First-principles data

Compound, Space group, measured, Theory, Remark, Result
BeAlSiO4(OH), P21/c, "refractive index 1.66 (euclase, at 589 nm, anisotropic crystal), size of the birefringence 0.02 (euclase, at 589 nm)", B3LYP, "of the electrons alone, at long wavelengths", refractive index 1.63; Δn 0.0194
cubic Fe₃Ni₂N, P4₁32, -, DFT-r2SCAN, -, N-site Vzz 0.99 ×10²¹ V/m²; (Vxx − Vyy)/Vzz at the N site 0.00; N quadrupolar coupling constant CQ (absolute value) 0.490 MHz; highest zero-field quadrupole resonance frequency of the N nuclei 0.367 MHz